DFT results

formula	space group	method	interlayer sliding barrier (at the harder gap if there are two) [meV/Å^2]
neodymium yttrium carbide (NdYC)	R-3m, rhombohedral	rev-vdW-DF2	8.15